| Formula | Space group | System | Method | Remark | Result | measured |
|---|---|---|---|---|---|---|
| tetragonal ScGa₂Cl₄F | P4/mmm, no. 123 | - | HSE06 | - | calculated band gap 3.38 eV | - |
| hcp Zn | P63/mmc | +2.4% biaxial strain in the (0001) plane, other dimensions held | PBEsol+D3(BJ) | doubtful: the average over energy may be far from the value at the Fermi level itself, and can even change the other way | density of states N(E) averaged over approximately E_F ± 0.2 eV 0.219 states/eV per atom | - |
| tetragonal CeRhPN | P4/nmm, no. 129 | - | r2SCAN | - | electron-phonon resistivity at 300 K 46.6 micro-ohm cm | - |
| tetragonal Y₂BiSb | P4/mmm, no. 123 | - | r2SCAN | - | atomic volume 30.7 Å3/atom | - |
| BaSrMg2S4 | Cm | - | r2SCAN+rVV10 | - | density ρ 3.36 g/cm^3; decomposition energy (negative if stable) 57 meV per atom; cohesive energy E_c 4.54 eV/atom | - |
| trigonal Rb₃Au₂Cl | P3̄m1, no. 164 | - | r2SCAN | - | atomic volume 33.3 Å3/atom | - |
| tetragonal Li₄RhO₄ | P4₂/mcm, no. 132 | - | r2SCAN | - | ΔH_f -1.36 eV/atom | - |
| monoclinic HgCl₂ | C2/m, no. 12 | - | r2SCAN+D4 | - | density ρ 5.28 g/cm^3 | HgCl2 (Pnma): density 5.42 g/cm³ |